Simulation summary

compound	symmetry	case	experimental value	functional	remark	result
orthorhombic TiMoCo	Ima2, orthorhombic	-	-	DFT (LDA)	doubtful: it includes the strain energy of another functional's geometry	E_form -0.23 eV per atom
monoclinic La2NbReN6	Pc, monoclinic	-	-	r2SCAN+rVV10	-	E_form -1.24 eV per atom
3R-molybdenum(IV) selenide	-	ultrathin sheet, 3 ML	-	DFT (LDA)	-	cleaving energy 0.23 J/m2
orthorhombic AgIn	Pmma, orthorhombic	-	-	DFT-r2SCAN	-	E_form 0.00 eV per atom
2H-LiTaS2	-	-	-	DFT-r2SCAN	without LO-TO splitting	highest optical phonon frequency at Γ 465 1/cm
cubic VW	Pm-3m, cubic	-	-	DFT (LDA)	-	electronic density of states near the Fermi level (within about 0.4 eV) 0.719 states/eV per atom; Γ-point frequency of the computational cell's topmost phonon branch 299.1 1/cm
tetragonal TaW2	I4/mmm, tetragonal	-	-	DFT (LDA)	-	lowest ω_opt(Γ) (< 0 if imaginary) 163.0 1/cm
monoclinic LiInSn2Se4	C2/m, monoclinic	-	-	r2SCAN+rVV10	-	theoretical density 5.70 g/cm^3; energy relative to competing phases 66 meV/atom; atomisation energy per atom 3.44 eV per atom
3R-ZrCl2	R3m	sheet, 2 layers	-	PET-OMat-S+D3(BJ) (machine-learned potential)	-	cleaving energy 0.33 J/m2
2H-carborundum	-	biaxially strained by +2% in the (0001) plane	unstrained SiC (2H, P63mc): band gap = 3.3 eV (indirect)	GW (G₀W₀@PBE)	-	calculated energy gap 3.24 eV
tetragonal CsNaWS4	I-4, tetragonal	-	-	DFT-HSE06	-	calculated Eg (direct) 2.90 eV
30% CuGaSe2-alloyed CuInSe2:Zn (N_Zn = 10^17 cm⁻³, T_growth = 600 °C, anion share = 1, Cu share = 1)	-	-	-	HSE (33% exact exchange) defect energies with mass action	in holes, at the solubility limit	doping limit in cm⁻³ (log10) 19.71